NaSCN (R3m) was studied in r2SCAN, where its unit cell volume (hexagonal axes) equals 235.2 Å³ and its number of formula units Z equals 3.
Rb3Ho3ThTe8 (R-3m) was studied in r2SCAN+rVV10, where its volume of the conventional unit cell (hexagonal axes, Z = 3) equals 1746 Å³.
Within PBEsol, AlGa3H12 (R-3m, No. 166) is found to have a conventional cell volume (hexagonal axes) of 577.1 Å³ and a number of formula units Z of 3.
Within r2SCAN, UMoO6 (P21/c) is found to have a unit cell volume of 532.2 Å³ and a number of formula units Z of 4.
TbPtAs (F-43m, No. 216) was studied in SevenNet-0 (machine-learned potential), where its unit-cell volume equals 263.5 Å³ and its number of atoms in the cell equals 12.
CSi2O6 (C222, No. 21) was studied in SevenNet-l3i5 (machine-learned potential), where its volume of the unit cell equals 212.9 Å³ and its number of formula units Z equals 2.
YCl3 (Pmmn) was studied in r2SCAN, where its cell volume V equals 229.1 Å³ and its number of formula units Z equals 2.
cubic CsPbCl3 (Pm-3m) was studied in PET-MAD-S 1.6+D3(BJ) (machine-learned potential), where its cell volume V equals 179.7 Å³ and its number of formula units Z equals 1.
Within PBE, EuAg (Pnma, No. 62) is found to have a unit cell volume of 234.1 Å³, a number of atoms in the cell of 8 and a volume per atom of 29.26 Å³.
Within LDA, CaIn2PbI3Br3 (P1) (remark: doubtful: it relaxed to a cell whose proportions differ from the given one's by over 8%) is found to have a unit cell volume of 361.5 Å³ and a number of formula units Z of 1.
Fe2PdP (I-42m, No. 121) was studied in r2SCAN, where its cell volume V (32 atoms) equals 407.0 Å³.
Mg3Sc2 (R-3m) was studied in SevenNet-l3i5 (machine-learned potential), where its cell volume (hexagonal axes, 15 atoms) equals 357.1 Å³ and its volume per atom equals 23.81 Å³.
Within r2SCAN, Sr4NiFe3O12 (Im-3m, No. 229) is found to have a unit-cell volume of 442.0 Å³ and a number of atoms in the cell of 40.
Within r2SCAN, LaMgNi2Ge2 (P-3m1, No. 164) is found to have a volume of the conventional unit cell of 106.0 Å³ and a number of formula units Z of 1.
Within PBEsol, CuInSnS4 thiospinel (Imma, No. 74) is found to have a unit cell volume of 571.6 Å³ and a number of formula units Z of 4.
Within PET-MAD-S 1.6 (machine-learned potential), LiAg2Al (Pm-3m, No. 221) is found to have a conventional cell volume of 250.1 Å³ and a number of atoms in the cell of 16.